compound  space group  case  theory  E_vac − EF [eV]
Ni3ZnB2(11-2) slab  C2/m  NM calculation  r2SCAN  4.87